According to DFT (r2SCAN), Pb4Mg2Nb3SbO20 in Amm2 has a unit cell volume of 752.4 Å³, a number of formula units Z of 2 and a volume per atom of 12.54 Å³. According to r2SCAN+U, Sr16Mn7RhMo8O48 in P1 has a unit cell volume of 1021 Å³, a number of atoms in the cell of 80 and a volume per atom of 12.76 Å³. According to r2SCAN+rVV10, tetragonal ordered HgBr0.5Cl0.5 in I4mm has a unit cell volume of 227.3 Å³, a number of atoms in the cell of 8 and a volume per atom of 28.41 Å³. According to DFT (r2SCAN), hexagonal AlCu3 in P6_3/mmc has a unit cell volume (Z = 2) of 96.52 Å³. According to DFT (PBEsol), chalcopyrite InCuTe2 has a unit cell volume (16 atoms) of 474.3 Å³. At the MACE-MPA-0 (machine-learned potential) level, Cs2KRhCl6 in Fm-3m shows a unit cell volume (40 atoms) of 1272 Å³. According to SevenNet-l3i5+D3(BJ) (machine-learned potential), rhombohedral GaInS2 in R3m has a unit cell volume (hexagonal axes) of 288.2 Å³ and a number of formula units Z of 3. According to DFT-LDA, rhombohedral SnPbTe2 in R-3m has a unit cell volume (hexagonal axes, 12 atoms) of 378.1 Å³. According to DFT (r2SCAN), cubic In2Ti6H in Fm-3m has a unit cell volume of 580.7 Å³, a number of formula units Z of 4 and a volume per atom of 16.13 Å³. According to DFT (r2SCAN), monoclinic GaIn2Te3 in C2/m has a unit cell volume (Z = 4) of 689.8 Å³. At the hybrid DFT (HSE06) level, tetragonal Lu2Ba3O5Cl2 in I4/mmm shows a unit cell volume (Z = 2) of 472.1 Å³. According to DFT (r2SCAN), orthorhombic Bi2Fr9Sb in Immm has a unit cell volume of 1306 Å³, a number of atoms in the cell of 24 and a volume per atom of 54.40 Å³. According to r2SCAN+rVV10, orthorhombic Mn2BaOTe2 in Imm2 has a unit cell volume (12 atoms) of 330.4 Å³. According to DFT (r2SCAN), KMnZnAs2 in I-4m2 has a unit cell volume of 233.0 Å³ and a number of atoms in the cell of 10. At the DFT (r2SCAN) level, tetragonal Au2Na2K in P4_2/mnm shows a unit cell volume (20 atoms) of 516.0 Å³. At the PET-MAD-S 1.6 (machine-learned potential) level, NaTl-type GaLi shows a unit cell volume (16 atoms) of 236.0 Å³ and a volume per atom of 14.75 Å³.